{"formula": "Mg2Cd2Se3Te", "sg": "Pmm2", "xc": "DFT-PBE", "lowest optical phonon at the zone centre (negative if imaginary) [cm⁻¹]": 35.65}